HgSi18C18 (P3m1, No. 156) by r2SCAN => magnetization M 0.00 μ_B/atom
SnGe (F-43m) by r²SCAN+rVV10 => magnetization M 0.00 μ_B/atom